Crystal; Symmetry; Case; Method; Result; lab value
orthorhombic O2 P1 Rb3 S2; Pnma, orthorhombic; -; DFT-HSE06; calculated minimum vertical gap between the valence and conduction bands 4.66 eV; -
tetragonal BaCu2S2; -; -1.5% (001) biaxial strain; PET-MAD-S 1.6 (machine-learned potential); "ΔE vs. the undeformed cell 3.547 meV per atom; average in-plane stress (tensile positive) -2.107 GPa"; -
Te1 Zn1; -; under an applied pressure of 1 GPa; DFT-PBEsol; "hole eff. mass (directional harmonic avg.) 0.188 m_0; polycrystalline shear modulus in the Voigt-Reuss-Hill approximation 24.27 GPa; Young's modulus (Voigt–Reuss–Hill average) 63.71 GPa; C11 77.37 GPa; C12 46.26 GPa"; "Te1 Zn1 (F-43m) at ambient pressure: shear modulus = 23 GPa (polycrystal, 298 K), Young's modulus = 60 GPa (polycrystal, 298 K), C12 = 40.7 GPa (300 K); Te1 Zn1 (cubic, F-43m) at ambient pressure: C11 = 71.3 GPa; Te1 Zn1 (zincblende, F-43m) at ambient pressure: hole mass = 0.68 m_e (300 K)"
α-Si3N4; -; temperature: 300, bands: hse06, carriers: electrons, doping: 19; perturbation theory (r2SCAN); high-frequency dielectric constant ε_∞ used in the AMSET calculation 4.0; -